Computed values

Er1 O2 Rb1 [R-3m]; PBEsol, with the gap widened to HSE06's (remark: 4f levels left out); electronic permittivity with the gap widened to HSE06's 3.4; static permittivity with the gap widened to HSE06's 18.0
Cs3 Er1 S3 [C2/m]; PBEsol, with the gap widened to HSE06's (remark: 4f levels left out); electronic permittivity with the gap widened to HSE06's 3.2; static permittivity with the gap widened to HSE06's 8.3
defect chalcopyrite CdGa2Se4 [I-4]; PBEsol, with the gap widened to HSE06's; electronic permittivity with the gap widened to HSE06's 6.4; static permittivity with the gap widened to HSE06's 9.7
B3 MgS; PBEsol, with the gap widened to HSE06's; electronic permittivity with the gap widened to HSE06's 3.7; static permittivity with the gap widened to HSE06's 6.1